crystal, space group, system, theory, remark, Seebeck coefficient S at T = 600 K and doping concentration 1e+18 cm⁻³ [μV K⁻¹], Seebeck coefficient S at T = 600 K and doping concentration 1e+19 cm⁻³ [μV K⁻¹], Seebeck coefficient S at T = 600 K and doping concentration 1e+20 cm⁻³ [μV K⁻¹], Seebeck coefficient S at T = 600 K and doping concentration 1e+21 cm⁻³ [μV K⁻¹]
M'-LuTaO4, No. 13, n-type conduction, HSE06 with spin–orbit coupling, -, -744, -546, -349, -164
Li3P7, No. 19, hole carriers, r2SCAN with spin–orbit coupling, -, 662, 463, 268, 90
delafossite YCuO2, R-3m, electrons, HSE06 with spin–orbit coupling, -, -644, -446, -253, -96
L12 ScAl3, -, n-type conduction, r2SCAN with spin–orbit coupling, "The undoped crystal's own electrons and holes change the coefficient by 10 μV/K or more up to 10²⁰ per cm³ at 300 K, up to 10²¹ at 600 K and up to 10²¹ at 900 K, and the second set's often at heavier doping and lower temperature too. Those values, of which some even have their sign reversed, hang on the overlap, and on giving electrons and holes the same relaxation time. r2SCAN can close a real gap. HSE06 gives these bands no gap", 2, 2, 2, 2